{"formula": "CsMg4SbAs2", "sg": "P4/mmm, No. 123", "xc": "PBEsol", "cell volume V [Å³]": 224.8, "number of atoms in the cell": 8}
{"formula": "AgAuCd2As2", "sg": "R3m", "xc": "PBE", "unit cell volume (hexagonal axes, 18 atoms) [Å³]": 402.3, "volume per atom [Å³]": 22.35}